First-principles data

[r2SCAN+U] Fe2WO6 [Pbcn]: root-mean-square displacement of oxygen atoms along a at 298 K = 0.073 angstrom, root-mean-square displacement of oxygen atoms along b at 298 K = 0.073 angstrom, 298 K rms displacement ⟨u_c²⟩^(1/2) of oxygen atoms = 0.070 angstrom
[r2SCAN+U] AlMoO4 [#65]: root-mean-square displacement of oxygen atoms along a at 298 K = 0.068 angstrom, root-mean-square displacement of oxygen atoms along b at 298 K = 0.067 angstrom, 298 K rms displacement ⟨u_c²⟩^(1/2) of oxygen atoms = 0.065 angstrom
[r²SCAN] Aurivillius-phase calcium bismuth tantalate [#36]: root-mean-square displacement of calcium atoms along a at 298 K = 0.082 angstrom, root-mean-square displacement of calcium atoms along b at 298 K = 0.078 angstrom, 298 K rms displacement ⟨u_c²⟩^(1/2) of calcium atoms = 0.079 angstrom, root-mean-square displacement of bismuth atoms along a at 298 K = 0.089 angstrom, root-mean-square displacement of bismuth atoms along b at 298 K = 0.085 angstrom, 298 K rms displacement ⟨u_c²⟩^(1/2) of bismuth atoms = 0.092 angstrom
[r2SCAN+rVV10] Ba2CaGa2As4 [#12]: root-mean-square displacement of barium atoms along a at 298 K = 0.108 angstrom, root-mean-square displacement of barium atoms along b at 298 K = 0.107 angstrom, 298 K rms displacement ⟨u_c²⟩^(1/2) of barium atoms = 0.113 angstrom, root-mean-square displacement of calcium atoms along a at 298 K = 0.109 angstrom, root-mean-square displacement of calcium atoms along b at 298 K = 0.096 angstrom, 298 K rms displacement ⟨u_c²⟩^(1/2) of calcium atoms = 0.099 angstrom
[r²SCAN] Na2LiGaAs2 [#64]: root-mean-square displacement of sodium atoms along a at 298 K = 0.161 angstrom, root-mean-square displacement of sodium atoms along b at 298 K = 0.133 angstrom, 298 K rms displacement ⟨u_c²⟩^(1/2) of sodium atoms = 0.143 angstrom, root-mean-square displacement of lithium atoms along a at 298 K = 0.122 angstrom, root-mean-square displacement of lithium atoms along b at 298 K = 0.134 angstrom, 298 K rms displacement ⟨u_c²⟩^(1/2) of lithium atoms = 0.122 angstrom
[r2SCAN+U] SrFeP2O7 [#14]: root-mean-square displacement of strontium atoms along a at 298 K = 0.081 angstrom, root-mean-square displacement of strontium atoms along b at 298 K = 0.089 angstrom, 298 K rms displacement ⟨u_c²⟩^(1/2) of strontium atoms = 0.097 angstrom, root-mean-square displacement of iron atoms along a at 298 K = 0.085 angstrom, root-mean-square displacement of iron atoms along b at 298 K = 0.080 angstrom, 298 K rms displacement ⟨u_c²⟩^(1/2) of iron atoms = 0.097 angstrom
[r²SCAN] La3MnInS7 [P63]: 298 K rms displacement ⟨u_c²⟩^(1/2) of sulfur atoms = 0.102 angstrom, r.m.s. amplitude of thermal vibration of S transverse to the c-axis at T = 298 K = 0.098 angstrom
[r2SCAN+U] Dy2Co(SO4)2(TeO3)2 [P-1]: root-mean-square displacement of dysprosium atoms along a at 298 K = 0.084 angstrom, root-mean-square displacement of dysprosium atoms along b at 298 K = 0.078 angstrom, 298 K rms displacement ⟨u_c²⟩^(1/2) of dysprosium atoms = 0.082 angstrom, root-mean-square displacement of cobalt atoms along a at 298 K = 0.083 angstrom, root-mean-square displacement of cobalt atoms along b at 298 K = 0.087 angstrom, 298 K rms displacement ⟨u_c²⟩^(1/2) of cobalt atoms = 0.081 angstrom
[r²SCAN] zinc selenite [#61]: root-mean-square displacement of oxygen atoms along a at 298 K = 0.097 angstrom, root-mean-square displacement of oxygen atoms along b at 298 K = 0.100 angstrom, 298 K rms displacement ⟨u_c²⟩^(1/2) of oxygen atoms = 0.129 angstrom
[r²SCAN] CuGaF6 [#148]: 298 K rms displacement ⟨u_c²⟩^(1/2) of copper atoms = 0.064 angstrom, r.m.s. amplitude of thermal vibration of Cu transverse to the c-axis at T = 298 K = 0.067 angstrom, 298 K rms displacement ⟨u_c²⟩^(1/2) of gallium atoms = 0.066 angstrom, r.m.s. amplitude of thermal vibration of Ga transverse to the c-axis at T = 298 K = 0.069 angstrom, 298 K rms displacement ⟨u_c²⟩^(1/2) of fluorine atoms = 0.097 angstrom, r.m.s. amplitude of thermal vibration of F transverse to the c-axis at T = 298 K = 0.092 angstrom
[r²SCAN] MgCdS2 [#33]: root-mean-square displacement of sulfur atoms along a at 298 K = 0.111 angstrom, root-mean-square displacement of sulfur atoms along b at 298 K = 0.110 angstrom, 298 K rms displacement ⟨u_c²⟩^(1/2) of sulfur atoms = 0.114 angstrom
[r²SCAN] CaFe2O4-type BaGd2O4: root-mean-square displacement of barium atoms along a at 298 K = 0.080 angstrom, root-mean-square displacement of barium atoms along b at 298 K = 0.081 angstrom, 298 K rms displacement ⟨u_c²⟩^(1/2) of barium atoms = 0.086 angstrom, root-mean-square displacement of gadolinium atoms along a at 298 K = 0.071 angstrom, root-mean-square displacement of gadolinium atoms along b at 298 K = 0.065 angstrom, 298 K rms displacement ⟨u_c²⟩^(1/2) of gadolinium atoms = 0.069 angstrom
[r²SCAN] Sr2Re6S11 [R-3c]: 298 K rms displacement ⟨u_c²⟩^(1/2) of strontium atoms = 0.092 angstrom, r.m.s. amplitude of thermal vibration of Sr transverse to the c-axis at T = 298 K = 0.149 angstrom, 298 K rms displacement ⟨u_c²⟩^(1/2) of rhenium atoms = 0.063 angstrom, r.m.s. amplitude of thermal vibration of Re transverse to the c-axis at T = 298 K = 0.069 angstrom, 298 K rms displacement ⟨u_c²⟩^(1/2) of sulfur atoms = 0.088 angstrom, r.m.s. amplitude of thermal vibration of S transverse to the c-axis at T = 298 K = 0.090 angstrom
[r²SCAN] Cu2FeSnS4 [I-42m]: 298 K rms displacement ⟨u_c²⟩^(1/2) of copper atoms = 0.127 angstrom, r.m.s. amplitude of thermal vibration of Cu transverse to the c-axis at T = 298 K = 0.123 angstrom, 298 K rms displacement ⟨u_c²⟩^(1/2) of iron atoms = 0.105 angstrom, r.m.s. amplitude of thermal vibration of Fe transverse to the c-axis at T = 298 K = 0.099 angstrom, 298 K rms displacement ⟨u_c²⟩^(1/2) of tin atoms = 0.097 angstrom, r.m.s. amplitude of thermal vibration of Sn transverse to the c-axis at T = 298 K = 0.094 angstrom
[r2SCAN+rVV10] K3Pb2PaS6 [#12]: root-mean-square displacement of potassium atoms along a at 298 K = 0.145 angstrom, root-mean-square displacement of potassium atoms along b at 298 K = 0.136 angstrom, 298 K rms displacement ⟨u_c²⟩^(1/2) of potassium atoms = 0.133 angstrom, root-mean-square displacement of lead atoms along a at 298 K = 0.118 angstrom, root-mean-square displacement of lead atoms along b at 298 K = 0.117 angstrom, 298 K rms displacement ⟨u_c²⟩^(1/2) of lead atoms = 0.119 angstrom
[r²SCAN] BaInAlF6 [P3m1]: 298 K rms displacement ⟨u_c²⟩^(1/2) of fluorine atoms = 0.145 angstrom, r.m.s. amplitude of thermal vibration of F transverse to the c-axis at T = 298 K = 0.129 angstrom
[r²SCAN] yttrium platinum borocarbide [#139]: 298 K rms displacement ⟨u_c²⟩^(1/2) of carbon atoms = 0.073 angstrom, r.m.s. amplitude of thermal vibration of C transverse to the c-axis at T = 298 K = 0.091 angstrom
[r²SCAN] disodium calcium diphosphate [#2]: root-mean-square displacement of phosphorus atoms along a at 298 K = 0.086 angstrom, root-mean-square displacement of phosphorus atoms along b at 298 K = 0.088 angstrom, 298 K rms displacement ⟨u_c²⟩^(1/2) of phosphorus atoms = 0.086 angstrom, root-mean-square displacement of oxygen atoms along a at 298 K = 0.119 angstrom, root-mean-square displacement of oxygen atoms along b at 298 K = 0.113 angstrom, 298 K rms displacement ⟨u_c²⟩^(1/2) of oxygen atoms = 0.115 angstrom
[r2SCAN+rVV10] CsNdHgSe3 [#63]: root-mean-square displacement of mercury atoms along a at 298 K = 0.144 angstrom, root-mean-square displacement of mercury atoms along b at 298 K = 0.166 angstrom, 298 K rms displacement ⟨u_c²⟩^(1/2) of mercury atoms = 0.112 angstrom, root-mean-square displacement of selenium atoms along a at 298 K = 0.110 angstrom, root-mean-square displacement of selenium atoms along b at 298 K = 0.121 angstrom, 298 K rms displacement ⟨u_c²⟩^(1/2) of selenium atoms = 0.111 angstrom
[r²SCAN] beta-elemental tin [#141]: 298 K rms displacement ⟨u_c²⟩^(1/2) of tin atoms = 0.147 angstrom, r.m.s. amplitude of thermal vibration of Sn transverse to the c-axis at T = 298 K = 0.126 angstrom
[r²SCAN] Ba5Ti2N6 [#2]: root-mean-square displacement of barium atoms along a at 298 K = 0.101 angstrom, root-mean-square displacement of barium atoms along b at 298 K = 0.099 angstrom, 298 K rms displacement ⟨u_c²⟩^(1/2) of barium atoms = 0.099 angstrom, root-mean-square displacement of titanium atoms along a at 298 K = 0.078 angstrom, root-mean-square displacement of titanium atoms along b at 298 K = 0.070 angstrom, 298 K rms displacement ⟨u_c²⟩^(1/2) of titanium atoms = 0.077 angstrom
[r²SCAN] AgPtTeO6 [#15]: root-mean-square displacement of silver atoms along a at 298 K = 0.090 angstrom, root-mean-square displacement of silver atoms along b at 298 K = 0.071 angstrom, 298 K rms displacement ⟨u_c²⟩^(1/2) of silver atoms = 0.086 angstrom, root-mean-square displacement of platinum atoms along a at 298 K = 0.058 angstrom, root-mean-square displacement of platinum atoms along b at 298 K = 0.057 angstrom, 298 K rms displacement ⟨u_c²⟩^(1/2) of platinum atoms = 0.078 angstrom
[r²SCAN] Ba2LaF6 [#71]: root-mean-square displacement of fluorine atoms along a at 298 K = 0.119 angstrom, root-mean-square displacement of fluorine atoms along b at 298 K = 0.109 angstrom, 298 K rms displacement ⟨u_c²⟩^(1/2) of fluorine atoms = 0.117 angstrom
[r²SCAN] GaAl(PO4)2 [#5]: root-mean-square displacement of phosphorus atoms along a at 298 K = 0.092 angstrom, root-mean-square displacement of phosphorus atoms along b at 298 K = 0.097 angstrom, 298 K rms displacement ⟨u_c²⟩^(1/2) of phosphorus atoms = 0.095 angstrom, root-mean-square displacement of oxygen atoms along a at 298 K = 0.138 angstrom, root-mean-square displacement of oxygen atoms along b at 298 K = 0.138 angstrom, 298 K rms displacement ⟨u_c²⟩^(1/2) of oxygen atoms = 0.122 angstrom